Simulation summary

According to r2SCAN with HSE06's shift, a-Si-B-O (cation ratio Si:B = 90:10) (remark: a learned potential made the glass) has a calculated Tauc bandgap E_g of 8.303 eV and an index of refraction (n) for 633 nm light of 1.453.

At the r2SCAN with HSE06's shift level, amorphous indium aluminum silicon tin oxide (In₀.₃₆Al₀.₂₇Si₀.₂₃Sn₀.₁₄O₁.₆₈₅) (remark: a learned potential made the glass) shows a calculated Tauc bandgap E_g of 3.370 eV and an index of refraction (n) for 633 nm light of 1.809.

At the r2SCAN with HSE06's shift level, a-HZO (Zr:Hf = 54:46) (remark: a learned potential made the glass) shows a calculated Tauc bandgap E_g of 5.190 eV and an index of refraction (n) for 633 nm light of 2.118.

At the r2SCAN with HSE06's shift level, a-SiSrCaAlON (25 at.% Si, 8.8 at.% Sr, 6.6 at.% Ca, 3.5 at.% Al, 27.5 at.% O and 28.7 at.% N) (remark: a learned potential made the glass) shows a calculated Tauc bandgap E_g of 4.523 eV and an index of refraction (n) for 633 nm light of 1.840.

According to r2SCAN with HSE06's shift, amorphous Si64Ca36 oxynitride with 44% N (remark: a learned potential made the glass) has a calculated Tauc bandgap E_g of 5.047 eV and an index of refraction (n) for 633 nm light of 1.812.

At the r2SCAN with HSE06's shift level, amorphous boron aluminum silicon oxide (B₀.₆₄Al₀.₂₂Si₀.₁₄O₁.₅₇) (remark: a learned potential made the glass) shows a calculated Tauc bandgap E_g of 7.405 eV and an index of refraction (n) for 633 nm light of 1.491.

According to r2SCAN with HSE06's shift, amorphous hafnium zirconium niobium oxide (Hf₀.₇₁Zr₀.₁₅Nb₀.₁₄O₂.₀₇) (remark: a learned potential made the glass) has a calculated Tauc bandgap E_g of 4.430 eV and an index of refraction (n) for 633 nm light of 2.149.

At the r2SCAN with HSE06's shift level, a-Se-S-In (12 at.% S and 8 at.% In, balance Se) (remark: a learned potential made the glass; this method failed a lab check: Tauc gap, between like materials) shows a calculated Tauc bandgap E_g of 1.390 eV.

According to r2SCAN with HSE06's shift, amorphous Ag22Ga20Se58 (remark: a learned potential made the glass; this method failed a lab check: Tauc gap, between like materials) has a calculated Tauc bandgap E_g of 1.08 eV.

At the r2SCAN with HSE06's shift level, a-Ti-Zn-O (cation ratio Ti:Zn = 80:20) (remark: a learned potential made the glass) shows a calculated Tauc bandgap E_g of 4.003 eV and an index of refraction (n) for 633 nm light of 2.376.

At the r2SCAN with HSE06's shift level, amorphous silicon tantalum aluminum tellurium oxide (Si₀.₂₄Ta₀.₁₉Al₀.₀₆Te₀.₅₁O₂.₀₆₅) (remark: a learned potential made the glass) shows a calculated Tauc bandgap E_g of 3.885 eV and an index of refraction (n) for 633 nm light of 1.944.

At the r2SCAN with HSE06's shift level, amorphous Ge22Sb21As18Te39 (remark: a learned potential made the glass; this method failed a lab check: Tauc gap, between like materials) shows a calculated Tauc bandgap E_g of 0.529 eV.

According to r2SCAN with HSE06's shift, amorphous Si52Al35B13 oxide (remark: a learned potential made the glass) has a calculated Tauc bandgap E_g of 6.741 eV and an index of refraction (n) for 633 nm light of 1.511.

According to r2SCAN with HSE06's shift, amorphous Zr37La34Al29 oxide (remark: a learned potential made the glass) has a calculated Tauc bandgap E_g of 5.363 eV and an index of refraction (n) for 633 nm light of 2.014.

At the r2SCAN with HSE06's shift level, amorphous hafnium niobium oxide (Hf₀.₅₅Nb₀.₄₅O₂.₂₂₅) (remark: a learned potential made the glass) shows a calculated Tauc bandgap E_g of 4.264 eV and an index of refraction (n) for 633 nm light of 2.160.

At the r2SCAN with HSE06's shift level, a-Se-Si (15 at.% Si, balance Se) (remark: a learned potential made the glass; this method failed a lab check: Tauc gap, between like materials) shows a calculated Tauc bandgap E_g of 1.682 eV.